DFT results

r2SCAN+rVV10 predicts that Cs₂CdSnTe₄ in I4̄2m has a shear modulus of 11 GPa and a Young's modulus of 27 GPa.
r2SCAN+rVV10 gives C₁₀H₈Br₂CdN₂ in Pban a shear modulus of 6.0 GPa, a Young's modulus of 16.5 GPa, a Poisson's coefficient ν of 0.37, a volumetric mass density of 2.51 g/cc, a bulk modulus B of 17.3 GPa and a universal anisotropy index A^U of 40.
DFT-r2SCAN predicts that Ce₂Mn₃Cu₉As₇ in P6̄ has a shear modulus of 45 GPa.
r2SCAN+rVV10 gives BaPd₂GeSe₄ in I4̄2m a shear modulus of 21.2 GPa, a Young's modulus of 57.0 GPa, a Poisson's coefficient ν of 0.35, a volumetric mass density of 6.34 g/cc, a bulk modulus B of 55.8 GPa and a universal anisotropy index A^U of 1.4.
DFT-PBEsol gives YNi₂Zn₃ in P6/mmm a shear modulus of 56 GPa and a Young's modulus of 146 GPa.
DFT-r2SCAN gives Sr₇Ir₄O₁₅ in P2₁ a shear modulus of 55.8 GPa, a Young's modulus of 145 GPa, a Poisson's coefficient ν of 0.30, a volumetric mass density of 7.45 g/cc, a bulk modulus B of 119 GPa and a universal anisotropy index A^U of 0.25.
DFT-r2SCAN predicts that Y3Ag2In in P4/mmm has a shear modulus of 30.5 GPa, a Young's modulus of 79.8 GPa, a Poisson's coefficient ν of 0.31, a volumetric mass density of 6.68 g/cc, a bulk modulus B of 69.1 GPa and a universal anisotropy index A^U of 0.51.
DFT-r2SCAN predicts that marcasite-type NiAs₂ has a shear modulus of 66 GPa and a Young's modulus of 169 GPa.
DFT-r2SCAN predicts that Y₂PtN₂ in I4/mmm has a shear modulus of 91.7 GPa, a Young's modulus of 232 GPa, a Poisson's coefficient ν of 0.26, a volumetric mass density of 8.87 g/cc, a bulk modulus B of 163 GPa and a universal anisotropy index A^U of 0.53.
DFT-r2SCAN gives Tc₃Fe₁₃ in Amm2 a shear modulus of 79 GPa and a Young's modulus of 209 GPa.
DFT-r2SCAN predicts that Y₂AlSiO₅N in C2 has a shear modulus of 70 GPa and a Young's modulus of 178 GPa.
DFT-r2SCAN predicts that MgZn₂N₂ in P3̄m1 has a shear modulus of 66 GPa and a Young's modulus of 172 GPa.